With r2SCAN with spin–orbit coupling, we obtain for Sr₂ZrTiO₆ (Fm3̄m) a valence split off energy of 0.018 eV, a valence spin splitting of 0.00 meV, a valence spin splitting coefficient α of 0.00 eV Å, a conduction split off energy of 0.041 eV and a conduction spin splitting of 0.00 meV.
With r2SCAN with spin–orbit coupling, we obtain for B1 BaO a valence split off energy of 0.24 eV, a valence spin splitting of 0.00 meV, a valence spin splitting coefficient α of 0.00 eV Å, a conduction spin splitting of 0.00 meV and a conduction spin splitting coefficient α of 0.00 eV Å.
With r2SCAN with spin–orbit coupling, we obtain for TlAg3ZrSe4 (P-43m) a valence split off energy of 0.051 eV, a valence spin splitting of 0.00 meV, a conduction spin splitting of 18 meV and a conduction spin splitting coefficient α of 0.31 eV Å.
Calculations on Rb₃SF (P4/mbm) with r2SCAN with spin–orbit coupling yield a valence split off energy of 0.067 eV, a valence spin splitting of 0.00 meV, a valence spin splitting coefficient α of 0.00 eV Å, a conduction spin splitting of 0.00 meV and a conduction spin splitting coefficient α of 0.00 eV Å.